MgPd2CuGa2 [P-3m1]; r²SCAN; energy above hull: 38 meV/atom; cohesive energy: 3.74 eV/atom; states at Fermi level: 0.28 per eV per atom; unenhanced Sommerfeld coefficient: 3.96 mJ/(mol K²); density: 8.38 g/cm³
FeRh3Zn2 [P4/mmm]; r²SCAN; energy above hull: 0.0 meV/atom; cohesive energy: 4.40 eV/atom; states at Fermi level: 0.28 per eV per atom; unenhanced Sommerfeld coefficient: 3.96 mJ/(mol K²); density: 10.29 g/cm³
InAlSe3 [R3c]; r²SCAN; lowest optical phonon at the zone centre (negative if imaginary): 69.13 cm⁻¹; mean linear thermal expansion coefficient at 300 K: 11.18 10⁻⁶/K; mean Grüneisen parameter at 300 K: 1.417; heat capacity at constant pressure at 300 K: 119.80 J/(mol K); entropy at 298.15 K: 176.10 J/(mol K)
Sr3Al3Ge2SbO14 [P321]; r²SCAN; vibrational entropy (50 K): 30 J/(mol K); vibrational entropy (100 K): 110 J/(mol K); vibrational entropy (200 K): 283 J/(mol K); vibrational entropy (298 K): 432 J/(mol K); vibrational entropy (600 K): 764 J/(mol K); vibrational entropy (1000 K): 1037 J/(mol K)
Ti2Cu3Ga [Cmmm]; PBEsol+DMFT; electronic heat capacity coefficient γ: 26.136 mJ/(mol K²)
BaLa2Co [P-3m1]; PBEsol+DMFT; electronic heat capacity coefficient γ: 8.664 mJ/(mol K²)
MgZn2Te3 [Cc]; r2SCAN+rVV10, quasi-harmonic to first order, at constant pressure, with the electrons' part, if any; heat capacity at constant pressure at 300 K by r2SCAN: 143.4 J/(mol K)
WTeO6 [R-3]; r²SCAN; isochoric heat capacity (50 K): 15.2 J/(mol K); isochoric heat capacity (100 K): 52.0 J/(mol K); isochoric heat capacity (200 K): 111.2 J/(mol K); isochoric heat capacity (298 K): 144.0 J/(mol K); isochoric heat capacity (600 K): 180.8 J/(mol K); isochoric heat capacity (1000 K): 192.0 J/(mol K)
orthorhombic LiMgN; r²SCAN; isochoric heat capacity (50 K): 2.4 J/(mol K); isochoric heat capacity (100 K): 13.8 J/(mol K); isochoric heat capacity (200 K): 39.3 J/(mol K); isochoric heat capacity (298 K): 54.3 J/(mol K); isochoric heat capacity (600 K): 68.7 J/(mol K); isochoric heat capacity (1000 K): 72.6 J/(mol K)
Na3PTe4 [I-43m]; r2SCAN+rVV10; energy above hull: 42 meV/atom; cohesive energy: 2.73 eV/atom; states at Fermi level: 0.05 per eV per atom; unenhanced Sommerfeld coefficient: 0.88 mJ/(mol K²); density: 4.25 g/cm³; formation energy with spin-orbit coupling: -0.608 eV/atom
La7C3I10 [P-1]; r2SCAN+rVV10; energy above hull: 0.0 meV/atom; cohesive energy: 4.82 eV/atom; states at Fermi level: 0.21 per eV per atom; unenhanced Sommerfeld coefficient: 9.8 mJ/(mol K²); density: 5.42 g/cm³; formation energy with spin-orbit coupling: -1.448 eV/atom
Co3AgCu3 [Imm2]; PBEsol+DMFT; electronic heat capacity coefficient γ: 109.06 mJ/(mol K²)
HfVS4 [C2/m]; PBEsol+DMFT; electronic heat capacity coefficient γ: 23.904 mJ/(mol K²)
Tb4Rh7Sb6 [Im-3m]; ab initio molecular dynamics (r2SCAN, at a learned potential's melting point); heat of fusion by ab initio dynamics: 503 kJ/mol; change of volume on melting: 9.7 %; volume of the crystal at the calculated melting point, by ab initio dynamics: 21.02 Å³ per atom; density of the melt at the calculated melting point, by ab initio dynamics: 8.84 g/cm³; mean diffusion coefficient of the melt's atoms at the calculated melting point, by ab initio dynamics: 1.2 10⁻⁵ cm²/s; density of states at the Fermi level of the melt at the calculated melting point, by ab initio dynamics: 0.60 per eV and atom
Ag9In4 alloyed with Au at 7 of 36 Ag positions and Sn at 6 of 16 In positions; r²SCAN; volume change on forming from the elements: -5.02 %; heat of formation: -0.0619 eV/atom; energy above competing phases: 0.050 eV/atom
La2Pt4Ge3P [P-4m2]; r²SCAN; energy above hull: 45 meV/atom; cohesive energy: 5.61 eV/atom; states at Fermi level: 0.57 per eV per atom; unenhanced Sommerfeld coefficient: 13.3 mJ/(mol K²); density: 11.32 g/cm³; formation energy with spin-orbit coupling: -1.031 eV/atom
Ta4NiSi [I422]; a learned potential, harmonic, on a structure that the potential relaxed and DFT didn't; ratio of the lowest phonon gap's upper edge to its lower (1 if there is no gap) by a learned potential: 1.26; zero-point energy by a learned potential: 35.0 meV per atom; vibrational entropy at 298 K by a learned potential: 190.8 J/(mol K)
CdI2 [R-3m]; r2SCAN+rVV10; isochoric heat capacity (50 K): 48.6 J/(mol K); isochoric heat capacity (100 K): 66.3 J/(mol K); isochoric heat capacity (200 K): 72.6 J/(mol K); isochoric heat capacity (298 K): 73.8 J/(mol K); isochoric heat capacity (600 K): 74.7 J/(mol K); isochoric heat capacity (1000 K): 74.7 J/(mol K); vs measured: CdI2 (phase not stated): heat capacity 80 J/(mol K) (single crystal, 298 K)
BaAu2 [P6/mmm], element: Ba; PBEsol, harmonic, at constant volume; harmonic heat capacity at 298 K by PBEsol: 74.1 J/(mol K)
V5FeRu2 [Cmmm]; PBEsol+DMFT; electronic heat capacity coefficient γ: 21.488 mJ/(mol K²)
SrZn2Sb2 [P-3m1]; r2SCAN+rVV10; isochoric heat capacity (50 K): 58.0 J/(mol K); isochoric heat capacity (100 K): 98.5 J/(mol K); isochoric heat capacity (200 K): 117.0 J/(mol K); isochoric heat capacity (298 K): 121.0 J/(mol K); isochoric heat capacity (600 K): 124.0 J/(mol K); isochoric heat capacity (1000 K): 124.5 J/(mol K)
RhPt6Cu5 [Immm]; r²SCAN; energy above hull: 36 meV/atom; cohesive energy: 5.04 eV/atom; states at Fermi level: 0.89 per eV per atom; unenhanced Sommerfeld coefficient: 25.2 mJ/(mol K²); density: 16.09 g/cm³; formation energy with spin-orbit coupling: -0.116 eV/atom
Zr2Ir2Au [P4/mbm]; r²SCAN; energy above hull: 62 meV/atom; cohesive energy: 6.59 eV/atom; states at Fermi level: 0.53 per eV per atom; unenhanced Sommerfeld coefficient: 6.25 mJ/(mol K²); density: 13.85 g/cm³; formation energy with spin-orbit coupling: -0.771 eV/atom
LuSBr [Pmmn]; r2SCAN+rVV10; vibrational entropy (50 K): 18.3 J/(mol K); vibrational entropy (100 K): 45.3 J/(mol K); vibrational entropy (200 K): 86.1 J/(mol K); vibrational entropy (298 K): 113.4 J/(mol K); vibrational entropy (600 K): 164.1 J/(mol K); vibrational entropy (1000 K): 201.9 J/(mol K)
YNiAl2 [Pnma]; r²SCAN; energy above hull: 29 meV/atom; cohesive energy: 4.64 eV/atom; states at Fermi level: 0.37 per eV per atom; unenhanced Sommerfeld coefficient: 3.52 mJ/(mol K²); density: 4.74 g/cm³
Gd3GaN [Pm-3m]; r²SCAN; energy above hull: 0.0 meV/atom; cohesive energy: 4.95 eV/atom; states at Fermi level: 0.31 per eV per atom; unenhanced Sommerfeld coefficient: 3.65 mJ/(mol K²); density: 8.33 g/cm³
L21 Co2TiGa; r²SCAN; vibrational entropy (50 K): 3.6 J/(mol K); vibrational entropy (100 K): 23.2 J/(mol K); vibrational entropy (200 K): 69.2 J/(mol K); vibrational entropy (298 K): 103.6 J/(mol K); vibrational entropy (600 K): 170.0 J/(mol K); vibrational entropy (1000 K): 220.4 J/(mol K)
Mo2CrPdN [P4/mmm]; PBEsol+DMFT; electronic heat capacity coefficient γ: 26.195 mJ/(mol K²)
CrB-type HfAl; PBEsol; lowest optical phonon at the zone centre (negative if imaginary): 88.31 cm⁻¹; mean linear thermal expansion coefficient at 300 K: 8.307 10⁻⁶/K; mean Grüneisen parameter at 300 K: 1.482; heat capacity at constant pressure at 300 K: 46.90 J/(mol K); entropy at 298.15 K: 63.58 J/(mol K)
LiZr3Se6 [P-3m1]; r2SCAN+rVV10; energy above hull: 10 meV/atom; cohesive energy: 5.15 eV/atom; states at Fermi level: 0.29 per eV per atom; unenhanced Sommerfeld coefficient: 6.8 mJ/(mol K²); density: 5.39 g/cm³
AlCu3 [Pmmm]; PBEsol; lowest optical phonon at the zone centre (negative if imaginary): 140.2 cm⁻¹; mean linear thermal expansion coefficient at 300 K: 14.73 10⁻⁶/K; mean Grüneisen parameter at 300 K: 2.033; heat capacity at constant pressure at 300 K: 95.84 J/(mol K); entropy at 298.15 K: 123.68 J/(mol K); vs measured: AlCu3 (phase not stated): heat capacity 96.4 J/(mol K) (298 K)
Tm2Mo2C3 [C2/m]; r²SCAN; energy above hull: 38 meV/atom; states at Fermi level: 0.33 per eV per atom; unenhanced Sommerfeld coefficient: 5.46 mJ/(mol K²); density: 9.38 g/cm³